ZnZr2Ti (space group P4/mmm) / r²SCAN / volume of the conventional unit cell (4 atoms) 78.11 Å³
La2FePdSi4 (space group Amm2) / r²SCAN / volume of the conventional unit cell (16 atoms) 305.9 Å³
TiZnB (space group P-3m1) / GGA-PBEsol / volume of the conventional unit cell 73.16 Å³ / number of formula units Z 2
thorium(IV) selenide (space group Pnma) / r2SCAN+rVV10 / volume of the conventional unit cell 305.4 Å³ / number of formula units Z 4 / volume per atom 25.45 Å³
MgHgZnS3 (space group P3m1) / SevenNet-l3i5 (machine-learned potential) / volume of the conventional unit cell (6 atoms) 112.8 Å³
HfTiNbSn (space group P4mm) / r2SCAN+SOC / volume of the conventional unit cell 77.93 Å³ / number of atoms in the cell 4
SnCaHf2O6 (space group Amm2) / SevenNet-0+D3(BJ) (machine-learned potential) / volume of the conventional unit cell (20 atoms) 279.8 Å³ / volume per atom 13.99 Å³
MoZrSe4 (space group P-6m2) / vdW-DF-cx / volume of the conventional unit cell 134.5 Å³ / number of atoms in the cell 6
Ni2SiGe (space group Pmc21) / GGA-PBEsol / volume of the conventional unit cell 100.0 Å³ / number of formula units Z 2
YZrBi (space group I4/mmm) / SevenNet-0 (machine-learned potential) / volume of the conventional unit cell (Z = 4) 324.1 Å³
Mo2GaC (space group R-3m) / PET-MAD-S 1.6 (machine-learned potential) / volume of the conventional unit cell (hexagonal axes, Z = 3) 159.9 Å³
La15Cu16AlO48 (space group Cm) / r2SCAN+U / volume of the conventional unit cell 1846 Å³ / number of formula units Z 2 / volume per atom 11.54 Å³